DFT results

tetragonal Ni<sub>5</sub>Sn<sub>7</sub> in I4mm, no. 107 by r2SCAN -> unscreened Drude plasma frequency ħω_p 3.81 eV, unscreened plasma energy (minimum over polarisation directions) 3.56 eV, lowest plasmon energy 15.02 eV, plasmonic FOM (−Re ε/Im ε) at 633 nm 0.04, solar absorptance at zero transmittance 40 %, luminous transmittance of a 10 nm thick film 23 %
tetragonal Ti<sub>4</sub>CrRh<sub>3</sub> in P4/mmm, no. 123 by r2SCAN -> unscreened Drude plasma frequency ħω_p 4.08 eV, unscreened plasma energy (minimum over polarisation directions) 2.60 eV, lowest plasmon energy 10.30 eV, solar absorptance at zero transmittance 43 %, luminous transmittance of a 10 nm thick film 23 %, hyperbolic spectral bandwidth Δ(ħω) 0.00 eV
V5Mo3 in P4/mmm by r2SCAN -> unscreened Drude plasma frequency ħω_p 6.71 eV, unscreened plasma energy (minimum over polarisation directions) 5.78 eV, lowest plasmon energy 11.23 eV, plasmonic FOM (−Re ε/Im ε) at 633 nm 0.06, solar absorptance at zero transmittance 33 %, luminous transmittance of a 10 nm thick film 14 %
tetragonal Ca<sub>2</sub>MgIn<sub>2</sub> in P4/mbm, no. 127 by r2SCAN -> unscreened Drude plasma frequency ħω_p 4.64 eV, unscreened plasma energy (minimum over polarisation directions) 4.00 eV, lowest plasmon energy 10.78 eV, plasmonic FOM (−Re ε/Im ε) at 633 nm 1.3, solar absorptance at zero transmittance 34 %, luminous transmittance of a 10 nm thick film 49 %
hexagonal Sr<sub>2</sub>Ni<sub>2</sub>AsP in P-6m2, no. 187 by r2SCAN -> unscreened Drude plasma frequency ħω_p 4.23 eV, unscreened plasma energy (minimum over polarisation directions) 0.63 eV, lowest plasmon energy 14.12 eV, solar absorptance at zero transmittance 49 %, hyperbolic spectral bandwidth Δ(ħω) 0.92 eV
tetragonal Sn<sub>3</sub>As<sub>2</sub>P in I4/mmm, no. 139 by r2SCAN -> unscreened Drude plasma frequency ħω_p 8.56 eV, unscreened plasma energy (minimum over polarisation directions) 8.41 eV, lowest plasmon energy 16.14 eV, plasmonic FOM (−Re ε/Im ε) at 633 nm 0.10, solar absorptance at zero transmittance 27 %, luminous transmittance of a 10 nm thick film 9 %
monoclinic Ag<sub>3</sub>ZnIn<sub>2</sub> in C2/c, no. 15 by r2SCAN -> unscreened Drude plasma frequency ħω_p 5.94 eV, unscreened plasma energy (minimum over polarisation directions) 5.57 eV, lowest plasmon energy 9.97 eV, plasmonic FOM (−Re ε/Im ε) at 633 nm 0.82, solar absorptance at zero transmittance 23 %, luminous transmittance of a 10 nm thick film 15 %
Zn4Ga5Al2 in Immm by r2SCAN -> unscreened Drude plasma frequency ħω_p 7.39 eV, unscreened plasma energy (minimum over polarisation directions) 5.67 eV, lowest plasmon energy 13.49 eV, plasmonic FOM (−Re ε/Im ε) at 633 nm 1.3, solar absorptance at zero transmittance 14 %, luminous transmittance of a 10 nm thick film 8 %
Mg4Pd2CuAg in R-3m by r2SCAN -> unscreened Drude plasma frequency ħω_p 8.11 eV, unscreened plasma energy (minimum over polarisation directions) 7.98 eV, lowest plasmon energy 7.98 eV, plasmonic FOM (−Re ε/Im ε) at 633 nm 2.9, solar absorptance at zero transmittance 18 %, luminous transmittance of a 10 nm thick film 47 %
tetragonal BaSrCa<sub>2</sub>Rh in P4/mmm, no. 123 by r2SCAN -> unscreened Drude plasma frequency ħω_p 2.77 eV, lowest plasmon energy 5.23 eV, plasmonic FOM (−Re ε/Im ε) at 633 nm 0.25, solar absorptance at zero transmittance 44 %, luminous transmittance of a 10 nm thick film 40 %, hyperbolic spectral bandwidth Δ(ħω) 0.00 eV
Th2Tl in I4/mcm by r2SCAN -> unscreened Drude plasma frequency ħω_p 3.50 eV, unscreened plasma energy (minimum over polarisation directions) 3.15 eV, lowest plasmon energy 13.11 eV, plasmonic FOM (−Re ε/Im ε) at 633 nm 0.40, solar absorptance at zero transmittance 32 %, luminous transmittance of a 10 nm thick film 18 %
Y2MgS3 in I4/mmm by r2SCAN -> unscreened Drude plasma frequency ħω_p 4.01 eV, unscreened plasma energy (minimum over polarisation directions) 0.84 eV, lowest plasmon energy 2.78 eV, extent of the optically clear region above the plasmon energy 1.12 eV, solar absorptance at zero transmittance 49 %, luminous transmittance of a 10 nm thick film 58 %